r²SCAN+U gives Ca3CoMnO6 (C2/c) a bulk modulus B of 135 GPa.